Calculated properties

Within DFT (PBE), NaCr3Se3S2 (space group P21/m) is found to have a total spin moment per formula unit of 0.00 μB.
Co3O4 (space group Fd-3m) was studied in r2SCAN+U, where its total magnetic moment equals 0.00 μB per formula unit.
Mn2Fe2Ni3 (space group Imm2) was studied in r2SCAN meta-GGA (remark: another spin order may be lower), where its total magnetic moment equals 14.90 μB/formula unit.
LiCuMnSe2 (space group P2/m) was studied in r2SCAN meta-GGA, where its magnetic moment per formula unit equals 0.00 μB.
Within HSE06 hybrid DFT, NaCd2InTe4 (space group I-42m) is found to have a magnetic moment per formula unit of 0.00 μB.
Within r2SCAN meta-GGA, Sc2Zr (space group C2/m) is found to have a total spin moment of 0.60 μB/formula unit.
LaPd6ThSe4S4 (space group P23) was studied in r2SCAN meta-GGA, where its total spin moment equals 0.00 μB per formula unit.
Within OFR2, CoNi3 (space group Pmmn) is found to have a total magnetic moment of 3.76 μB/formula unit.
Within r2SCAN+rVV10, fluorite-type ScH2 (space group Fm-3m) is found to have a magnetic moment per formula unit of 0.00 μB.
GaAl(PO4)2 (space group C2) was studied in r2SCAN meta-GGA, where its net moment equals 0.00 μB/formula unit.
AlSi3C3N (space group Pmn2_1) was studied in r2SCAN meta-GGA, where its net magnetic moment equals 0.00 μB per formula unit.
B2 TiCo (space group Pm-3m) was studied in DFT (PBE), where its total magnetic moment equals 0.87 μB per formula unit.